We ran PET-OMat-S (machine-learned potential) on InAl2Bi3 (space group P3m1) and found that its unit cell volume (6 atoms) is 214.5 Å³.
We ran DFT-PBE on tetragonal GaNiFe2 (space group #131) and found that its unit cell volume (Z = 2) is 96.48 Å³.
We ran DFT-PBEsol on alpha-quartz SiO2 (space group #152) and found that its unit cell volume is 115.4 Å³ and its number of atoms in the cell is 9.
When orthorhombic BiMgBaAs (space group #44) is calculated with r²SCAN+rVV10, the unit cell volume (Z = 4) is 483.5 Å³.
We ran DFT-PBEsol on orthorhombic La3BaTeS3 (space group #74) and found that its unit cell volume (32 atoms) is 903.6 Å³.
When triclinic MnSb4O12 (space group #1) is calculated with DFT-HSE06, the unit cell volume is 200.1 Å³ and the number of atoms in the cell is 17.
We ran DFT-PBEsol on monoclinic InAlSc2Y2N6 (space group #5) and found that its unit cell volume is 291.8 Å³ and its number of formula units Z is 2.
We ran DFT-r2SCAN on monoclinic Nb4Ta5Ti (space group #12) and found that its unit cell volume is 358.6 Å³, its number of formula units Z is 2 and its volume per atom is 17.93 Å³.
We ran DFT-r2SCAN on Li2AgBiO4 (space group P2/m) and found that its unit cell volume (8 atoms) is 115.8 Å³.
When monoclinic MnTe5 (space group #10) is calculated with DFT-r2SCAN, the unit cell volume (Z = 1) is 190.4 Å³.
We ran DFT-r2SCAN on TmFeO3 (space group Pnma) and found that its unit cell volume is 217.6 Å³ and its number of atoms in the cell is 20.
When IrPd2Zn5 (space group I4/mmm) is calculated with DFT-r2SCAN, the unit cell volume is 221.0 Å³, the number of formula units Z is 2 and the volume per atom is 13.81 Å³.
When monoclinic AlGa2InO6 (space group #15) is calculated with DFT-PBEsol, the unit cell volume is 442.0 Å³, the number of formula units Z is 4 and the volume per atom is 11.05 Å³.
When monoclinic ZnAg2SiSe2S2 (space group #5) is calculated with DFT-HSE06, the unit cell volume (Z = 2) is 363.1 Å³.
We ran PET-OMat-S (machine-learned potential) on cubic SiGe7 (space group #215) and found that its unit cell volume is 187.4 Å³, its number of formula units Z is 1 and its volume per atom is 23.42 Å³.
When rhombohedral ZrTiGeSe6 (space group #146) is calculated with r²SCAN+rVV10, the unit cell volume (hexagonal axes, 27 atoms) is 645.6 Å³.
When triclinic Mo2AlFeNa2O10 (space group #2) is calculated with r²SCAN+U, the unit cell volume (16 atoms) is 178.6 Å³ and the volume per atom is 11.16 Å³.
When orthorhombic PtAlW2 (space group #47) is calculated with DFT-PBEsol, the unit cell volume is 60.37 Å³ and the number of atoms in the cell is 4.
When V2CAs MAX phase is calculated with DFT-r2SCAN, the unit cell volume (8 atoms) is 94.41 Å³.
When rhombohedral Sn3Ag (space group #166) is calculated with optB88-vdW, the unit cell volume (hexagonal axes, Z = 3) is 338.8 Å³ and the volume per atom is 28.23 Å³.
We ran r²SCAN+rVV10 on hexagonal YLi2S2 (space group #194) and found that its unit cell volume is 176.0 Å³ and its number of formula units Z is 2.
We ran MACE-MPA-0 (machine-learned potential) on tetragonal Cu2Ni5Ti (space group #139) and found that its unit cell volume is 187.0 Å³, its number of formula units Z is 2 and its volume per atom is 11.69 Å³.
When tetragonal La2Ge2Bi (space group #127) is calculated with r²SCAN+rVV10, the unit cell volume is 270.9 Å³, the number of atoms in the cell is 10 and the volume per atom is 27.09 Å³.
When rhombohedral CSi7 (space group #146) is calculated with PET-OMat-S (machine-learned potential), the unit cell volume (hexagonal axes, Z = 3) is 382.5 Å³.
We ran DFT-r2SCAN on trigonal Be2Ni2Ca3P4 (space group #164) and found that its unit cell volume (11 atoms) is 187.1 Å³.
We ran DFT (LDA) on orthorhombic BO2N (space group #25) (remark: doubtful: it relaxed to a cell whose proportions differ from the given one's by over 8%) and found that its unit cell volume is 33.17 Å³ and its number of atoms in the cell is 4.
We ran LAK on Ag4TeSe2S3 (space group C2/m) and found that its unit cell volume is 445.0 Å³, its number of formula units Z is 2 and its volume per atom is 22.25 Å³.
When orthorhombic CdNaRbTe2 (space group #66) is calculated with DFT-r2SCAN, the unit cell volume (Z = 4) is 725.1 Å³.
When triclinic KLiSeO3·2H2O (space group #1) is calculated with DFT-r2SCAN, the unit cell volume (12 atoms) is 145.3 Å³.
When Li2PbF6 (space group P-31m) is calculated with sX-LDA, the unit cell volume is 91.57 Å³ and the number of formula units Z is 1.
When rhombohedral Zn3Nd2Li5Sb6 (space group #160) is calculated with DFT-r2SCAN, the unit cell volume (hexagonal axes) is 1162 Å³ and the number of formula units Z is 3.
When monoclinic AlAuS2 (space group #12) is calculated with DFT-HSE06, the unit cell volume is 155.6 Å³ and the number of formula units Z is 2.